DFT results

Within r2SCAN, Sr5Mn2N6 (space group C2/c) is found to have a net magnetic moment of 0.00 μB per atom.

the rubidium lutetium oxide RbLuO2 (space group No. 166) was studied in r2SCAN, where its highest phonon frequency equals 519 cm-1, its highest longitudinal phonon frequency at gamma equals 501 cm-1, its mean phonon frequency equals 245 cm-1, its Debye temperature of the mean phonon frequency equals 469 K, its widest phonon gap equals 39 cm-1 and its zero point energy equals 45.5 meV/atom.

Within r2SCAN, BaGd2Sc2O7 (space group P42/mnm) (at 600 K) is found to have a frequency below which heat is carried (50%) of 50 cm-1 and a frequency below which heat is carried (90%) of 256 cm-1.

yttrium pentaphosphate (YP5O14) (space group No. 62) was studied in r2SCAN, where its field gradient Vzz (Y) equals 4.74 ×10²¹ V/m² and its field gradient's asymmetry (Y) equals 0.97.

Within r2SCAN, Mg3Zn3In2N2S6 (space group Pca21) is found to have a density of 3.84 g/cm³, an energy above competing phases of 50 meV/atom and a cohesive energy of 3.57 eV/atom.

Within r2SCAN, the strontium palladium silicide Sr2Pd3Si5 (space group No. 72) is found to have a plasma frequency of 3.43 eV, a rms Fermi velocity of 5.00 ×10⁵ m/s, a resistivity times mean free path of 22.3 ×10⁻¹⁶ Ω m², a lowest plasma frequency of 2.91 eV, a highest plasma frequency of 3.68 eV and a resistivity times mean free path along best axis of 19.3 ×10⁻¹⁶ Ω m².

Within r2SCAN, intermetallic ScNb2Co9 (space group No. 166) is found to have a states at the Fermi level per eV per atom of its element (Sc 3d) of 0.65, a states at the Fermi level per eV per atom of its element (Nb 4d) of 0.96 and a states at the Fermi level per eV per atom of its element (Co 3d) of 0.95.

the lanthanum hafnium arsenide LaHfAs2 (space group No. 166) was studied in r2SCAN, where its volume equals 23.9 Å³ per atom.